Crystal & Space group & Functional & Result \\
\hline
Na3 Pa1 Se6 U2 & C2/m & r2SCAN+rVV10 & E above hull 8 meV/atom; cohesive energy 4.75 eV/atom; density of states at the Fermi energy 0.42 per eV per atom; bare electronic specific heat coefficient γ 11.8 mJ/(mol K²); theoretical density 6.68 g/cm3; SOC-corrected formation energy -1.528 eV/atom \\
B3 Nb1 Ti1 & Cmcm & r²SCAN & E above hull 19 meV/atom; cohesive energy 6.93 eV/atom; density of states at the Fermi energy 0.15 per eV per atom; bare electronic specific heat coefficient γ 1.75 mJ/(mol K²); theoretical density 5.93 g/cm3 \\
Ga7 La2 Rh1 & P$\bar{4}$m2 & r²SCAN & E above hull 62 meV/atom; cohesive energy 3.97 eV/atom; density of states at the Fermi energy 0.35 per eV per atom; bare electronic specific heat coefficient γ 8.3 mJ/(mol K²); theoretical density 7.32 g/cm3 \\
Mo2FeGaN & P4/mmm & r²SCAN & E above hull 171 meV/atom; cohesive energy 4.87 eV/atom; density of states at the Fermi energy 0.49 per eV per atom; bare electronic specific heat coefficient γ 5.85 mJ/(mol K²); theoretical density 8.67 g/cm3 \\
Ca1 Zn2 Zr1 & P4/mmm & r²SCAN & E above hull 50 meV/atom; cohesive energy 2.92 eV/atom; density of states at the Fermi energy 0.41 per eV per atom; bare electronic specific heat coefficient γ 3.88 mJ/(mol K²); theoretical density 5.20 g/cm3 \\
NdPdCd2 & Cmcm & r²SCAN & E above hull 0.0 meV/atom; density of states at the Fermi energy 0.40 per eV per atom; bare electronic specific heat coefficient γ 3.80 mJ/(mol K²); theoretical density 8.78 g/cm3 \\
PdIn2Ga3 & P63/mmc & r²SCAN & E above hull 155 meV/atom; cohesive energy 3.00 eV/atom; density of states at the Fermi energy 0.32 per eV per atom; bare electronic specific heat coefficient γ 4.62 mJ/(mol K²); theoretical density 7.95 g/cm3 \\
MoNi6Pt & Fmmm & r²SCAN & E above hull 91 meV/atom; cohesive energy 4.91 eV/atom; density of states at the Fermi energy 0.85 per eV per atom; bare electronic specific heat coefficient γ 16.00 mJ/(mol K²); theoretical density 11.44 g/cm3; SOC-corrected formation energy -0.007 eV/atom \\
Bi2 Mg1 Pt2 Zr1 & I$\bar{4}$2d & r²SCAN & E above hull 0.0 meV/atom; cohesive energy 4.65 eV/atom; density of states at the Fermi energy 0.03 per eV per atom; bare electronic specific heat coefficient γ 0.36 mJ/(mol K²); theoretical density 11.2 g/cm3; SOC-corrected formation energy -0.699 eV/atom \\
B6 Nb2 Ti3 & Cmmm & r²SCAN & E above hull 10 meV/atom; cohesive energy 6.76 eV/atom; density of states at the Fermi energy 0.32 per eV per atom; bare electronic specific heat coefficient γ 8.2 mJ/(mol K²); theoretical density 5.76 g/cm3 \\
Ce1 Mg1 Sn1 & Pnma & r²SCAN & E above hull 7 meV/atom; density of states at the Fermi energy 0.38 per eV per atom; bare electronic specific heat coefficient γ 2.67 mJ/(mol K²); theoretical density 5.66 g/cm3; SOC-corrected formation energy -0.628 eV/atom \\
Cr1 Si2 Zr1 & Pbam & r²SCAN & E above hull 37 meV/atom; cohesive energy 5.20 eV/atom; density of states at the Fermi energy 0.43 per eV per atom; bare electronic specific heat coefficient γ 4.04 mJ/(mol K²); theoretical density 5.47 g/cm3 \\